First-principles data

At the r2SCAN level, Mn2CuAl3 (space group Cmmm) shows a mean Bader atomic volume of manganese of 15.5 Å^3, a mean Bader atomic volume of copper of 16.8 Å^3 and a mean Bader atomic volume of aluminum of 11.1 Å^3. At the r2SCAN level, Pd2 Rh1 Sb4 (space group C2/m, no. 12) shows a mean Bader atomic volume of rhodium of 18.2 Å^3, a mean Bader atomic volume of palladium of 19.2 Å^3 and a mean Bader atomic volume of antimony of 23.5 Å^3. According to r2SCAN, Hf3 Na4 Pa1 S8 (space group R3̄m, no. 166) has a mean Bader atomic volume of sodium of 8.9 Å^3, a mean Bader atomic volume of protactinium of 19.7 Å^3, a mean Bader atomic volume of hafnium of 13.6 Å^3 and a mean Bader atomic volume of sulfur of 28.4 Å^3. At the r2SCAN level, Ca2RhCu3 (space group R-3m) shows a mean Bader atomic volume of calcium of 13.2 Å^3, a mean Bader atomic volume of rhodium of 23.2 Å^3 and a mean Bader atomic volume of copper of 17.1 Å^3. At the r2SCAN level, Gd2Ir3Ge5 (space group Ibam) shows a mean Bader atomic volume of gadolinium of 17.1 Å^3, a mean Bader atomic volume of iridium of 22.1 Å^3 and a mean Bader atomic volume of germanium of 16.1 Å^3. At the r2SCAN+U level, Mn2 O8 Sr1 V2 (space group I4₁cd, no. 110) shows a mean Bader atomic volume of strontium of 17.8 Å^3, a mean Bader atomic volume of manganese of 9.3 Å^3, a mean Bader atomic volume of vanadium of 7.5 Å^3 and a mean Bader atomic volume of oxygen of 14.5 Å^3. At the r2SCAN level, hexagonal lithium peroxide shows a mean Bader atomic volume of lithium of 2.8 Å^3 and a mean Bader atomic volume of oxygen of 13.1 Å^3. At the r2SCAN level, Mg8PtGe2 (space group C2/m) shows a mean Bader atomic volume of magnesium of 7.8 Å^3, a mean Bader atomic volume of platinum of 58.6 Å^3 and a mean Bader atomic volume of germanium of 47.2 Å^3. At the r2SCAN+U level, SrCu2(TeO3)2Cl2 (space group P21) shows a mean Bader atomic volume of strontium of 17.6 Å^3, a mean Bader atomic volume of copper of 10.8 Å^3, a mean Bader atomic volume of tellurium of 18.2 Å^3, a mean Bader atomic volume of chlorine of 28.0 Å^3 and a mean Bader atomic volume of oxygen of 14.2 Å^3. According to r2SCAN+rVV10, Cs3 Rb3 Se4 Te2 (space group P6̄2m, no. 189) has a mean Bader atomic volume of cesium of 41.8 Å^3, a mean Bader atomic volume of rubidium of 30.7 Å^3, a mean Bader atomic volume of tellurium of 54.0 Å^3 and a mean Bader atomic volume of selenium of 42.9 Å^3. At the r2SCAN+rVV10 level, CsK2RuCl8 (space group P2/m) shows a mean Bader atomic volume of cesium of 37.1 Å^3, a mean Bader atomic volume of potassium of 19.5 Å^3, a mean Bader atomic volume of ruthenium of 12.5 Å^3 and a mean Bader atomic volume of chlorine of 29.0 Å^3. At the r2SCAN+rVV10 level, C₁₈H₁₄ClNO₂ (space group P2₁, no. 4) shows a mean Bader atomic volume of carbon of 10.0 Å^3, a mean Bader atomic volume of hydrogen of 6.2 Å^3, a mean Bader atomic volume of oxygen of 15.7 Å^3, a mean Bader atomic volume of nitrogen of 23.3 Å^3 and a mean Bader atomic volume of chlorine of 31.4 Å^3.